DFT results

crystal, symmetry, system, method, remark, energy relative to the Pmn21 order [meV/atom]
Pb3SnS4, P4/mmm, "chemically ordered, P4/mmm", MACE-MPA-0 (machine-learned potential), "doubtful: the cells may differ in a second way, such as a distortion that only some of them made, so their differences needn't come from the stated change", 4.573